r²SCAN+rVV10 run on tetragonal Pd5SnTe2 (I4/mmm) finished: elastic modulus c11 = 119 GPa, elastic modulus c12 = 46.1 GPa, elastic modulus c13 = 30.9 GPa, elastic modulus c33 = 61.6 GPa, elastic modulus c44 = 36.9 GPa, elastic modulus c66 = 52.5 GPa
r2SCAN meta-GGA run on In5Ga (Cmmm) (remark: elastically unstable) finished: elastic modulus c11 = 42.5 GPa, elastic modulus c12 = 38.4 GPa, elastic modulus c13 = 37.4 GPa, elastic modulus c22 = 55.4 GPa, elastic modulus c23 = 41.1 GPa, elastic modulus c33 = 56.2 GPa